DFT results

r²SCAN run on orthorhombic PbTi2SnO6 (Amm2, No. 38), -1% [100] uniaxial strain finished: volume = 13.4 A^3/atom
r²SCAN run on orthorhombic Mo2Mn6P3 (Pmmn, No. 59) finished: EFG tensor eigenvalue V_zz for Mo = -2.83 ×10²¹ V/m², EFG asymmetry parameter η at the Mo site = 0.72, magnitude of e²qQ/h at the Mo site = 1.50 MHz, maximum molybdenum nuclear quadrupole resonance (NQR) frequency = 0.417 MHz